When (101)-oriented NiGe contact on (111)-oriented germanium, with indium substituted for germanium at the interface (2D concentration of 1.79×10¹⁴ atoms per cm²) is calculated with r2SCAN (remark: an idealized interface; this method failed its lab check), the E_seg (from bulk Ge) is -1.13 eV, the interfacial segregation energy relative to bulk NiGe is -0.70 eV and the transfer energy from bulk Ge to bulk NiGe is -0.44 eV.